Simulation summary

formula; symmetry; case; functional; remark; calculated band gap in the presence of spin-orbit coupling [eV]
Sn2Te3; #166; -; DFT-HSE06; -; 0.00
AgSn2TeSe3; R-3m; -; DFT-HSE06; -; 0.00
Ga3Au2Ba; #191; -; DFT-r2SCAN; -; 0.00
SnCrCdS4; #74; -; DFT-r2SCAN; -; 0.00
Ga0.75B0.25N; #186; random solid solution; DFT-HSE06; -; 3.63
Pt7Ca2Si12; #147; -; DFT-r2SCAN; -; 0.00
NaBeTiTe3; P21/m; -; r²SCAN+rVV10; -; 0.00
Sm2ReC2; Pnma; -; DFT-r2SCAN; 4f levels left out; 0.00
Cs4TlAg3F12; Im-3m; -; DFT-r2SCAN; -; 0.00
Cd0.75Zn0.25GeP2; #122; random solid solution; DFT-HSE06; -; 1.76
Ca6Ag2Sn7; C2/m; -; DFT-r2SCAN; -; 0.00
Ir2Ni4Fe; #12; -; DFT-r2SCAN; -; 0.00